PET-MAD, harmonic, on a structure that the potential relaxed and DFT didn't run on Hf₂SiN₄ (No. 62) finished: edge ratio ν_high/ν_low of the lowest-lying vibrational band gap predicted by an ML potential (1 for a gapless spectrum) = 1.03, MLIP zero-point energy E_ZPE = 81.3 meV per atom, vibrational entropy at 298 K by a learned potential = 116.9 J/(mol K)